PET-OMat-S (machine-learned potential) gives Bi_As in orthorhombic ScAsS3 in No. 62 (substituted fraction x = 1/8) (remark: doubtful: it includes the strain energy of another functional's geometry) an energy of substitution of -0.7 eV. r²SCAN predicts that a dilute Si solute in AuCu3-type YTl3 in Pm-3m (remark: it replaces Tl) has a solution energy at the solubility limit of 1.15 eV and a solute misfit volume of -7.1 Å³ per solute atom. r2SCAN+rVV10 predicts that the interface between Nb(110) and ScN(001) (rock salt structure) has an interfacial separation of 1.67 angstrom. r2SCANh gives tetragonal cadmium diphosphide a heat of formation of -0.2 eV atom⁻¹. r2SCAN+rVV10 with HSE06 band edges predicts that Se_i in tetragonal SrCaSe2 in No. 129 has a number of unpaired electrons in the +1 charge state of 1 and a number of unpaired electrons in the 0 charge state of 0.00. r2SCAN+rVV10 gives La2O3(01-11) (P-3m1) grown on ZnSnF6(01-12) (R-3) a separation work of 1.15 J/m^2, a minimum atom–atom distance between film and substrate of 1.91 angstrom and an interface dipole potential of -2.26 eV. HSE06 predicts that In4Sn3Pb in C222 has a heat of formation of 0.1 eV atom⁻¹. r2SCAN+rVV10 gives TiN(100) (Fm-3m) grown on HgCdO2(100) (C2/m) a minimum atom–atom distance between film and substrate of 1.76 angstrom and an interface dipole potential of -1.73 eV.